r²SCAN+rVV10 predicts that La2PdS3 [No. 15] has an electron effective mass for density of states calculations of 0.38 mₑ, a conduction-band effective DOS at 300 K of 6e+18 cm^-3, a gap to the next-higher conduction band of 0.59 eV, an effective mass of holes of 0.83 mₑ, a hole DOS effective mass of 2.4 mₑ and a N_V (300 K) of 9.2e+19 cm^-3.

r²SCAN predicts that HfMnIrAl [I-4m2] has a minimum hafnium–iridium bond distance d_min of 2.74 Å, a minimum hafnium–manganese bond distance d_min of 2.74 Å and a minimum manganese–aluminum bond distance d_min of 2.74 Å.